Calculated properties

At the r2SCAN+rVV10 level, LaBr2 (space group P63/mmc) shows a net moment μ_net of the free-standing layer of 1 μB per formula unit, a layer thickness between outermost atomic planes of 3.86 Å, a layer strain upon isolation from the bulk of 0.0 %, a center-to-center distance between adjacent layers in the bulk of 6.93 Å and a nearest atom-pair distance across the interlayer gap of 3.88 Å.